| formula | space group | case | method | strain along the (112̄0) plane normal [%] |
|---|---|---|---|---|
| nickeline (NiAs) | P6₃/mmc, hexagonal | -1% biaxial strain in the (11-20) plane | DFT (PBEsol) | 1.124 |